Simulation summary

We ran DFT (r2SCAN) on Au(Mn) in L12 MnNi3 (space group No. 221) (sublattice concentration 1/8) and found that its lattice constant a is 3.565 angstrom, its average of the 12 shortest interatomic distances from the doping site is 2.560 angstrom and its ΔV_atom/V_atom is 1.444 %. We ran r2SCAN with HSE06 band edges on ErAs/InGaAs2(001) (remark: this method failed a lab check: a barrier's change between two contacts on one III–V crystal; this method failed a lab check: a barrier's change between two nitrides or other such compounds on Si or Ge; 4f levels left out) and found that its ΦBn is 0.13 eV and its ΦBp is 0.38 eV. When N(O) in rhombohedral BaH2O10V2Zn3 (space group No. 166) (Wyckoff site 6c, atomic coordinates 0, 0, 0.21) is calculated with DD-RSH-CAM (remark: By its imaginary polar vibration the perfect crystal would distort at 0 K, and these numbers are for the undistorted form), the donor level (+1/0) above Ev is 1.70 eV, the donor ionization energy (+1/0) is 4.97 eV, the acceptor ionization energy (0/−1) is 2.78 eV and the acceptor level (0/−1) below Ec is 3.88 eV. We ran r2SCAN+U on orthorhombic Mn2Na4O5 (space group No. 70) and found that its number of 3d electrons per manganese atom in filled states is 5.0, its Mn 3d-band center vs. VBM (occupied states) is -3.10 eV, its number of 2p electrons per oxygen atom in filled states is 5.2 and its O 2p-band center vs. VBM (occupied states) is -2.53 eV. When cubic Fe5Nb4Sb4 (space group No. 215) (j: 0.3, double counting: fixed, bands: r2scan, kelvin: 600) is calculated with r2SCAN+DMFT at 600 K with J = 0.3 eV and a fixed double counting, the minimum of the magnetic-ion character at the VBM and at the CBM (DMFT, 0 if gapless or if the gap is set by a wide band) is 0.00 %. When monoclinic Ca3GaN3 (space group No. 14) is calculated with DFT (r2SCAN), the Bader volume averaged over Ca sites is 12.8 Å³, the Bader volume averaged over Ga sites is 10.2 Å³ and the Bader volume averaged over N sites is 18.4 Å³. We ran PBE0+SOC on monoclinic Bi2O8SrZr (space group No. 12) and found that its calculated energy gap is 2.5 eV. When Er(Al) in wurtzite aluminium nitride is calculated with r2SCAN with HSE06 band edges (remark: 4f levels left out), the donor level (+1/0) above Ev is 0.44 eV and the donor ionization energy (+1/0) is 5.16 eV. We ran DFT (r2SCAN) on tetragonal CaSi4Sr (space group No. 119) and found that its interband imaginary permittivity ε″ at 3 eV is 11 and its interband imaginary permittivity ε″ at 5 eV is 7.7. When BaSr2MnCl8 (space group P2/m) is calculated with r2SCAN+U+rVV10, the absolute difference between majority- and minority-spin VBM energies is 0.59 eV and the opposite-spin conduction band edge above the CBM is 0.15 eV. We ran r2SCAN+rVV10 on cubic Au3Bi4Ce3 (space group No. 220) and found that its average electron effective mass is 0.35 m₀. We ran DFT (r2SCAN) on L12 Pt3Zn and found that its avg. on-site spring constant k of Pt is 176 N/m and its avg. on-site spring constant k of Zn is 84 N/m. When monoclinic ScVO4 (scandium orthovanadate) (space group No. 13) (evaluated at temperature T = 300 K) is calculated with DFT (r2SCAN), the median free path of the heat carriers is 2.6 nm, the median phonon group velocity (heat-carrying modes) is 3.7 km/s and the median phonon lifetime (heat-carrying modes) is 0.73 ps. We ran DFT (r2SCAN) on cubic F6Ga2Pd (space group No. 225) and found that its enthalpy of formation is -1.5 eV per atom. When P63/mmc MoTe2(0001) on P63/mmc BN(0001) is calculated with r2SCAN+rVV10 with HSE06 band edges, the Ev(MoTe2) - Ev(BN) is 1.86 eV and the Ec(MoTe2) - Ec(BN) is -2.45 eV. We ran DFT (r2SCAN) on SnGeCSi5 (space group P222) and found that its electronic density of states near the Fermi level (within about 0.4 eV) is 0.141 states/eV per atom, its GH is 62.22 GPa, its VRH Young's modulus is 153.3 GPa, its ν_VRH is 0.232, its Vickers hardness predicted by an empirical model is 9.395 GPa and its longitudinal sound velocity vl (polycrystalline) is 6.885 km/s. We ran PBEsol+D3 on trigonal Ga7InSSe7 (space group No. 156) (under an applied pressure of 3 GPa) and found that its mh* (harmonic average over directions) is 0.210 m₀. When tetragonal Bi2NiRuZr2 (space group No. 122) is calculated with DFT (r2SCAN), the rms displacement of Bi along c at 298 K is 0.068 angstrom and the rms thermal displacement of Bi atoms normal to the c axis at 298 K is 0.068 angstrom. When rhombohedral MoN4Si (space group No. 160) (temperature: 300, grain: 20) is calculated with hybrid DFT (HSE06), the HSE06 BTE lattice thermal conductivity κL in the best-conducting direction at 300 K is 147.86 W/mK, the average isotopically pure lattice thermal conductivity at 300 K (BTE, HSE06) is 166.15 W/mK, the HSE06-BTE ratio of four-phonon to total scattering for heat-conducting modes at T = 300 K is 1.0 %, the MFP below which phonons contribute 50% of κ_lat at 300 K (HSE06, BTE) is 173.3 nm, the phonon thermal conductivity along a at 300 K from the BTE with HSE06 force constants is 147.86 W/mK and the phononic thermal conductivity κph parallel to the crystallographic b axis at 300 K from the BTE at the HSE06 level is 147.86 W/mK. We ran r2SCAN with HSE06 band edges on MgPd on Ge(111) (remark: this method failed its lab check) and found that its ΦBn is 0.66 eV and its ΦBp is 0.00 eV. We ran hybrid DFT (HSE06) on H(i) in monoclinic AlNbO8Sr4 (space group No. 14) and found that its transition level (+1/−1) above Ev is 3.83 eV and its transition level (+1/−1) below Ec is 0.77 eV. When trigonal Hf2Se3Te3Ti (space group No. 156) is calculated with DFT (LDA), the electronic density of states near the Fermi level (within about 0.2 eV) is 0.301 states/eV per atom. When the (110) surface of Zn3BeS4 (space group I-42m) (ending in S over 2 Zn, from the bulk band edges) is calculated with hybrid DFT (HSE06), the VBM depth below vacuum is 6.8 eV. We ran LDA (VWN) on trigonal Pt2Se6Ti (space group No. 164) (under an applied pressure of 4 GPa) and found that its electronic density of states near the Fermi level (within about 0.2 eV) is 0.281 states/eV per atom. When tetragonal GePd3Sn4Sr2 (space group No. 115) is calculated with DFT (r2SCAN), the optical reflectivity R at 450 nm is 44 %, the optical reflectivity R at 550 nm is 55 %, the optical reflectivity R at 633 nm is 63 % and the optical reflectivity R at 650 nm is 64 %. We ran DFT (r2SCAN) on a Ge(Zr)-Sc(Zr) pair in m-zirconium oxide and found that its binding energy of the complex (positive means attraction) for Ge(Zr)^{×} + Sc(Zr)^{×} ⇌ (Ge(Zr)-Sc(Zr))^{×} is 0.33 eV, its binding energy of the complex (positive means attraction) for Ge(Zr)^{×} + Sc(Zr)′ ⇌ (Ge(Zr)-Sc(Zr))′ is 0.08 eV and its binding energy of the complex (positive means attraction) for Ge(Zr)′′ + Sc(Zr)′ ⇌ (Ge(Zr)-Sc(Zr))′′′ is -0.19 eV. When triclinic Bi2Sb2C3H6Te5Cl2 (space group No. 2) is calculated with rev-vdW-DF2, the enthalpy of formation is -0.3 eV per atom. When Ca3S2Te (space group P-3m1) (-1.5% biaxial strain in the (0001) plane) is calculated with DFT-PBEsol, the elastic strain energy is 3.564 meV per atom and the mean biaxial stress (tension positive) is -1.540 GPa. We ran r2SCAN+rVV10 on rhombohedral Cd4Se3Te (space group No. 160) and found that its zz component of the Te electric-field-gradient tensor in its principal axis system is 9.76 ×10²¹ V/m² and its ηQ(Te) is 0.00. When hexagonal TiO2 (titania) (space group No. 194) is calculated with G0W0+BSE, the ground-state direct-exciton binding energy is 1.073 eV, the photon energy of the first optically allowed exciton resonance is 5.327 eV and the refractive index at 589 nm including excitonic effects is 1.788. Experiment gives TiO2 (phase not stated) a refractive index of 2.58. Experiment gives TiO2 (rutile, P42/mnm) an exciton binding energy of 4 meV (1.6 K, approximate, 1s exciton peak below main edge, wavelength-modulated optical absorption). We ran r2SCAN+rVV10 on the (001) surface of Ba3Al2S6 (space group C2/c) (ending in Ba over S) and found that its E_surf is 0.7 J/m2. We ran PET-OMat-S (machine-learned potential) on MgNi3S4 (space group P-43m) (+3% shear strain between [001] and [110]) and found that its lowest zone-center optical phonon frequency (negative if imaginary) is 89.39 1/cm.